Calculated properties

Compound  Symmetry  Method  Remark  Result
Tl₂NpCl₄F₂  No. 12  r2SCAN+rVV10  -  Np local moment 2.50 Bohr magnetons
C₁₄H₁₈Cl₂N₂  No. 5  r2SCAN+rVV10  -  volumetric mass density 1.40 g/cm^3
SrPtSb  P63/mmc  r2SCAN+rVV10  -  spectral width of the indefinite-permittivity range 0.31 eV; average interband ε₂ between 800 and 2500 nm 12
BaPr₂ZnS₅  No. 140  r²SCAN  -  F_vib(50 K) 30 meV/atom; F_vib(100 K) 26 meV/atom; F_vib(200 K) 6 meV/atom; F_vib(298 K) -26 meV/atom; F_vib(600 K) -164 meV/atom; F_vib(1000 K) -407 meV/atom
MnSnF₄  No. 109  HSE06  -  computed direct gap Eg^dir 4.72 eV; computed electronic band gap Eg with SOC included 4.54 eV
CsZnSbBr₆  No. 149  PBEsol  doubtful  hole effective mass mh* harmonically averaged over directions 5.626 m_e
R-3c Ga2O3(0001) on Fm-3m Ag(111)  -  r2SCAN+rVV10  an idealized interface; this method failed its lab check  inverse interface capacitance with both electronic and lattice screening -1.6 m²/F; relaxed-ion EOT penalty -0.5 angstrom
YSeS  Immm  r2SCAN + SOC  The undoped crystal's own electrons and holes change the coefficient by 10 μV/K or more up to 10¹⁸ per cm³ at 600 K and up to 10²⁰ at 900 K, and the second set's often at heavier doping and lower temperature too. Those values, of which some even have their sign reversed, hang on the gap, and on giving electrons and holes the same relaxation time. r2SCAN usually makes a gap too narrow. HSE06 gives these bands a gap of 1.24 eV  a-axis Seebeck coefficient αa (undoped, T = 600 K) 716 μV/K; a-axis Seebeck coefficient αa (undoped, T = 900 K) 552 μV/K; Seebeck tensor component Sbb at 600 K without doping -673 μV/K; Seebeck tensor component Sbb at 900 K without doping -492 μV/K; intrinsic Seebeck coefficient along the c axis at 600 K 370 μV/K; intrinsic Seebeck coefficient along the c axis at 900 K 462 μV/K